{"formula": "InPbGaF₆", "sg": "No. 149", "xc": "HSE06", "computed direct gap Eg,dir [eV]": 4.317, "median of the energy distribution of optical transitions [eV]": 8.309}